Computed values

Within r²SCAN, W4Co2C (space group Fd-3m, cubic) is found to have a total magnetic moment of 1.86 μB/formula unit. SrNiIrSi2 (space group I-4m2, tetragonal) was studied in r²SCAN, where its magnetic moment per formula unit equals 0.00 μB. Within r2SCAN+rVV10, AuSn2SiAs3 (space group P1, triclinic) is found to have a net moment per formula unit of 0.00 μB. Within r²SCAN, Na2GeRuO6 (space group P1, triclinic) is found to have a magnetic moment per formula unit of 0.00 μB.